crystal  symmetry  functional  V/N [Å³ per atom]
BeTe  F-43m  r²SCAN  22.6